As1 C4 Hf1 Nb2 Ti2 (P63/mmc) by r2SCAN meta-GGA -> magnetic moment 0.00 μB per formula unit
Fe2NiP6 (Pnnm) by DFT (PBE) -> magnetic moment per formula unit 0.00 μB
NiAs-type BeTe by r2SCAN+rVV10 -> total magnetic moment 0.00 μB per formula unit
Na1 O8 P2 Sb1 (C2/m) by r2SCAN+rVV10 -> net magnetic moment 0.00 μB/formula unit
TiPd8 (I4/mmm) by r2SCAN meta-GGA -> total spin moment 0.00 μB per formula unit
F4 Fe1 K1 Rb1 (P4/mmm) by r2SCAN meta-GGA -> magnetic moment 0.00 μB per formula unit
C4 Co1 Y2 (Ibam) by DFT (PBE) -> magnetic moment 0.39 μB per formula unit
Ga1 Ge1 Sr1 (P63/mmc) by rev-vdW-DF2 -> net magnetic moment per f.u. 0.00 μB
Co2 Ge6 Ir1 Mn3 (Cmmm) by optB88-vdW (remark: another spin order may be lower) -> total spin moment per formula unit 5.17 μB
Co1 Cu1 La2 Sb4 (P-4m2) by DFT (PBEsol) (remark: another spin order may be lower) -> magnetic moment 0.79 μB per formula unit
CaEu2ReO6 (P21/c) by r2SCAN meta-GGA -> magnetic moment per formula unit 15.0 μB
Cu2 Hg1 Si1 Te4 (I-4) by r2SCAN+rVV10 -> magnetic moment per formula unit 0.00 μB
Ac4 F2 S3 (R-3m) by r2SCAN+rVV10 -> magnetic moment 0.53 μB per formula unit
Ca1 Ni1 O3 Pt3 S5 (Cm) by HSE06 hybrid DFT (remark: not the ground state) -> total magnetic moment per formula unit 2.00 μB
LuIr2 (I4/mmm) by DFT (PBE) -> net magnetic moment 0.53 μB per formula unit
N6 Pb4 Zr9 (R-3m) by r2SCAN meta-GGA -> total magnetic moment 0.00 μB per formula unit
Sc1 Si4 Te4 Zr3 (P4mm) by r2SCAN+rVV10 -> net moment 0.00 μB/formula unit
B1 O1 Ti3 (Pnma) by r2SCAN meta-GGA -> net magnetic moment 0.00 μB per formula unit
RbTaNb2O8 (P2/c) by r2SCAN+rVV10 -> total spin moment 0.00 μB/formula unit
Ba2MnNbO6 (Pnma) by r2SCAN+U -> net magnetic moment 0.00 μB per formula unit
B1 Cl3 (P63/m) by r2SCAN meta-GGA -> total spin moment per formula unit 0.00 μB
ScIBr (I4/m) by r2SCAN+rVV10 -> total magnetic moment 0.00 μB/formula unit
Hg1 Mo3 Se4 Te2 (P-6m2) by r2SCAN+rVV10 -> total spin moment 0.00 μB per formula unit
Mg1 S4 Sc1 V1 (Cm) by r2SCAN+rVV10 -> total spin moment per formula unit 2.00 μB
N1 Ta1 (P-62m) by r2SCAN+rVV10 -> total magnetic moment per formula unit 0.00 μB
Ag3 Bi1 Te4 (C2/m) by r2SCAN+rVV10 -> net magnetic moment 0.00 μB per formula unit
GdGa6 (P4/nbm) by r2SCAN meta-GGA -> magnetic moment 0.00 μB per formula unit
Ni4 Pt2 W3 (Cmcm) by r2SCAN meta-GGA -> magnetic moment 0.00 μB/formula unit
Sc2AuN (Cmcm) by r2SCAN meta-GGA -> net moment per formula unit 0.3 μB
O2 Se1 (Ama2) by r2SCAN+rVV10 -> net magnetic moment 0.00 μB/formula unit
Cl6 Cu1 Fe1 Rb2 (Fm-3m) by r2SCAN+U+rVV10 -> magnetic moment per formula unit 0.00 μB
Ba3 Fe2 O5 Te1 (P4/mmm) by r2SCAN meta-GGA -> total spin moment 0.00 μB/formula unit